{"formula": "Ra2ScO3Cl", "sg": "P4/nmm", "xc": "r2SCAN shifted to the HSE06 gap", "lowest photon energy with direct absorption coefficient α_dir ≥ 1 μm⁻¹ [eV]": 5.67, "theoretical offset of the absorption onset above the band gap [eV]": 0.66, "lowest photon energy with direct absorption coefficient α_dir ≥ 10 μm⁻¹ [eV]": 5.99, "α at 589 nm (direct transitions only) [per μm]": 0.00, "ideal solar cell efficiency for a 0.5 μm thick absorber with direct absorption only [%]": 0.0}
{"formula": "K2LiAgCl4", "sg": "Imma", "xc": "r2SCAN+rVV10 shifted to the HSE06 gap", "lowest photon energy with direct absorption coefficient α_dir ≥ 1 μm⁻¹ [eV]": 5.51, "theoretical offset of the absorption onset above the band gap [eV]": 0.86, "lowest photon energy with direct absorption coefficient α_dir ≥ 10 μm⁻¹ [eV]": 6.61, "α at 589 nm (direct transitions only) [per μm]": 0.00, "ideal solar cell efficiency for a 0.5 μm thick absorber with direct absorption only [%]": 0.0}
{"formula": "lithium metaphosphate", "sg": "P21/c", "xc": "r2SCAN shifted to the HSE06 gap", "lowest photon energy with direct absorption coefficient α_dir ≥ 1 μm⁻¹ [eV]": 8.44, "theoretical offset of the absorption onset above the band gap [eV]": 0.80, "lowest photon energy with direct absorption coefficient α_dir ≥ 10 μm⁻¹ [eV]": 9.39, "α at 589 nm (direct transitions only) [per μm]": 0.00, "ideal solar cell efficiency for a 0.5 μm thick absorber with direct absorption only [%]": 0.0}